Simulation summary

When BaZnO2 in Pnma is calculated with r2SCAN, the net magnetic moment is 0.00 μB/formula unit. We ran LDA on TbPo in Fm-3m (remark: other calculations of this phase find no net moment) and found that its net magnetic moment per formula unit is 6.53 μB. When EuAgSF in P4/nmm is calculated with PBEsol+SOC (remark: another spin order may be lower), the total spin moment is 6.87 μB per formula unit. We ran r2SCAN on Sr2Cr2O5 (strontium chromium oxide) in Pbam and found that its magnetic moment is 0.00 μB/formula unit.